Computed values

compound & symmetry & functional & magnetic hardness parameter & theoretical limit of the magnetic energy product (BH)_max [kJ/m³] & spin part of the magnetisation [T] \\
\hline
FeRh$_4$ZnGa$_2$ & P4/mmm, No. 123 & r2SCAN with spin–orbit coupling & 0.79 & 48 & 0.49 \\